formula  space group  case  theory  remark  solution energy relative to the elemental solute [eV]
gamma-TiAl  P4/mmm  dilute Pt solute  DFT (r2SCAN)  it replaces Al; with a chemical potential of -0.74 eV for the replaced atom  -2.22
alpha-SnO  P4/nmm  dilute Al dopant  r2SCAN+rVV10  it replaces Sn; with a chemical potential of 0.0 eV for the replaced atom  -1.41
ordered Sn0.75Ge0.25  P-4m2  dilute P dopant  DFT (r2SCAN)  it replaces Sn; with a chemical potential of 0.0 eV for the replaced atom  0.33
2H-NbSe2  P63/mmc  dilute Mn solute  r2SCAN+rVV10  it replaces Nb; with a chemical potential of -2.67 eV for the replaced atom  -1.14